At the r²SCAN level, the Ca-Ni-Zn-Al compound CaNi$_3$ZnAl (P2/m) shows a density of 5.79 g/cm³, a cohesive energy of 3.86 eV/atom and a states at Fermi level of 0.53 per eV per atom.

At the GGA-PBE level, AgBrCl$_4$ (C222$_1$) shows a density of 2.31 g/cm³, an energy above competing phases of 55 meV/atom and a cohesive energy of 1.77 eV/atom.

At the HSE level, LiSbS$_2$ (Pmn2$_1$) shows a calculated least direct gap of 1.03 eV and a density of 3.32 g/cm³.

At the WC level, hexagonal close-packed K shows a density of states within about 0.2 eV of the Fermi level of 0.735 states/eV per atom and a mean Fermi velocity of 7.935 10⁵ m/s.

When GaAs (F-43m) is measured, the hole mass is 0.48 m_e. At the GLLB-SC level, zinc-blende GaAs shows a hole mass (harmonic mean over directions) of 0.097 m_e.

At the r²SCAN+U level, silver uranium osmium oxide (AgUOsO$_6$) (P2$_1$) shows a density of 8.48 g/cm³ and an energy above competing phases of 58 meV/atom.

At the GGA-PBEsol level, Ga$_2$MgGeN$_4$ (I$\bar{4}$) shows a lowest optical phonon at the zone centre (negative if imaginary) of 199.8 cm⁻¹, a mean electronic relative permittivity of 5.579, a mean lattice thermal conductivity at 300 K of 75.32 W/(m K), a lattice thermal conductivity across the c axis at 300 K of 75.42 W/(m K), a lattice thermal conductivity along the c axis at 300 K of 75.11 W/(m K) and a mean lattice thermal conductivity at 300 K with a single isotope of each element of 81.97 W/(m K).

At the DFT-LDA level, A15 Ta$_3$Sb shows a formation energy of -0.16 eV per atom.

According to r²SCAN, SnCa$_6$N$_2$Se (P4/mmm) has a formation energy of -1.25 eV per atom.

At the HSEsol level, mercury molybdenum selenide (Hg$_2$MoSe$_2$) (P$\bar{3}$m1) shows a magnetic moment of 0.00 μB per atom.

According to GGA-PBEsol, ZnBeSTe (R3m) (remark: without LO-TO splitting) has a highest zone-center phonon of 472 cm⁻¹.

According to r²SCAN+rVV10, hafnium indium carbide (Hf$_2$In$_3$C) (P$\bar{3}$m1) has a volume of 19.5 Å³ per atom.

According to r²SCAN with spin-orbit coupling, self-consistent, VPoCl$_6$ (P$\bar{3}$1m) has a self-consistent anisotropy constant K in r2SCAN of -1.27 MJ/m³ and a self-consistent anisotropy energy per magnetic atom in r2SCAN of -1.908 meV.

At the r²SCAN level, the Ta-Mn-Ir compound TaMn$_6$Ir$_6$ (Cmmm) shows a largest atomic moment of 3.76 μB, a magnetisation of 0.00 T, a size of the spin polarisation at Fermi level of 0.0 % and a lead of parallel spins over the best other order of -387.7 meV per magnetic atom.

According to PBE+D3(BJ), gallium aluminum nitride (GaAlN$_2$) (P3m1) has a calculated band gap of 2.88 eV.

At the r²SCAN level, hafnium titanium antimonide (HfTi$_2$Sb) (Cmcm) shows a volume of 18.7 Å³ per atom.

At the r²SCAN+D4 level, SiHBr (P2$_1$/m) shows a formation energy of -0.32 eV per atom.

According to GGA-PBE, Al$_2$AsSb (P$\bar{4}$m2) (biaxially strained by -1% in the (001) plane) (remark: without LO-TO splitting) has a highest zone-center phonon of 358 cm⁻¹.

According to GGA-PBEsol, calcium lead telluride (CaPbTe$_2$) (P4/mmm) has a volume of 32.6 Å³ per atom.

According to r²SCAN, calcium zinc arsenide (CaZnAs$_4$) (I4$_1$/a) has a density of 4.58 g/cm³, an energy above competing phases of 170 meV/atom and a cohesive energy of 2.90 eV/atom.

At the r²SCAN+D4 level, copper bromide (CuBr) (Cmcm) shows a magnetic moment of 0.00 μB per atom.

According to r²SCAN+U+rVV10, iron bromide (FeBr$_2$) (Pnnm) has a calculated band gap of 2.28 eV.

As measured, SnS (herzenbergite, Pnma) has a density of 5.197 g/cm³ (calculated from cell, X-ray). At the r²SCAN level, tin sulfide (SnS) (P4$_2$/mmc) shows a density of 4.753 g/cm³, a mean distance to the nearest neighbour of 2.684 Å, a lattice constant a of 3.663 Å, a lattice constant c of 7.850 Å and a mean distance from the Sn site to its 4 nearest neighbours of 2.684 Å.

According to revTPSS, B$_2$NAs (P$\bar{4}$m2) (-1.5% [110] uniaxial strain) has a calculated band gap of 0.00 eV.